Calculated properties

crystal & symmetry & case & theory & remark & result \\
\hline
CuAuIn2S4 & #42 & - & DFT-r2SCAN & - & vibrational contribution to the free energy at 50 K 32 meV atom⁻¹; vibrational contribution to the free energy at 100 K 27 meV atom⁻¹; vibrational contribution to the free energy at 200 K 5 meV atom⁻¹; vibrational contribution to the free energy at 298 K -28 meV atom⁻¹; vibrational contribution to the free energy at 600 K -169 meV atom⁻¹; vibrational contribution to the free energy at 1000 K -416 meV atom⁻¹ \\
NiCuBi2 & #164 & - & DFT-r2SCAN & - & resistivity–mean free path product along the worst axis 17.7 ×10⁻¹⁶ Ω m² \\
SrIn2Sn & P21/m & - & DFT-r2SCAN & - & resistivity–mean free path product along the worst axis 78.0 ×10⁻¹⁶ Ω m² \\
La2O3 & - & migration of the H interstitial, hexagonal, singly positive & RPA+ on HSE06's orbitals & this method missed its lab check & migration energy within the (0 0 1) plane 0.48 eV \\
Fd-3m HfMo2(100) grown on I4/mmm Ca4Sb2O(001) & - & - & r2SCAN+rVV10 & this method failed a lab check: work of separation & interfacial work of separation 1.61 J m⁻² \\
KSbO3 & Fd-3m & - & DFT-r2SCAN & - & Pugh's ductility index (B/G) 1.59; speed of longitudinal sound waves 7.10 km s⁻¹; transverse speed of sound 4.16 km s⁻¹; Debye-averaged speed of sound 4.61 km s⁻¹; Debye characteristic temperature 563 K; minimum lattice thermal conductivity 1.4 W/m-K \\
TiCoPtAl & F-43m & - & DFT-r2SCAN & metallic, and in good metals electrons carry most of the heat & Pugh's ductility index (B/G) 2.09; speed of longitudinal sound waves 5.62 km s⁻¹; transverse speed of sound 3.04 km s⁻¹; Debye-averaged speed of sound 3.39 km s⁻¹; Debye characteristic temperature 419 K; minimum lattice thermal conductivity 1.1 W/m-K \\
ZnAlSbTe & R3m & N on Te's site & DFT-HSE06 & - & (1-/0) thermodynamic transition level above the valence band edge 0.05 eV; (1-/0) thermodynamic transition level below the conduction band edge 2.00 eV \\
Ni4ZnB4 & #71 & - & DFT-r2SCAN & - & modulus of elasticity in shear 101 GPa; E-modulus 264 GPa \\
CoTi2O2(PO4)2 & #14 & - & DFT-HSE06 & - & calculated electronic band gap 4.03 eV \\
Sn4TeSe2S & P2/m & holes & r2SCAN+SOC & The undoped crystal's own electrons and holes change the coefficient by 10 μV/K or more up to 10¹⁹ per cm³ at 300 K, up to 10²⁰ at 600 K and up to 10²⁰ at 900 K, and the second set's often at heavier doping and lower temperature too. Those values, of which some even have their sign reversed, hang on the overlap, and on giving electrons and holes the same relaxation time. r2SCAN can close a real gap. HSE06 gives these bands no gap & Seebeck coefficient at 300 K and a carrier concentration of 1e+18 cm⁻³ -49 uV/K; Seebeck coefficient at 300 K and a carrier concentration of 1e+19 cm⁻³ -40 uV/K; Seebeck coefficient at 300 K and a carrier concentration of 1e+20 cm⁻³ 48 uV/K; Seebeck coefficient at 300 K and a carrier concentration of 1e+21 cm⁻³ 46 uV/K \\
Sr6TiRu2O12 & #12 & - & DFT-r2SCAN & - & elastic stiffness constant C44 68.2 GPa; elastic stiffness constant C55 67.8 GPa; elastic stiffness constant C66 108 GPa; elastic stiffness constant C15 -0.2 GPa; elastic stiffness constant C25 -0.1 GPa; elastic stiffness constant C35 0.2 GPa \\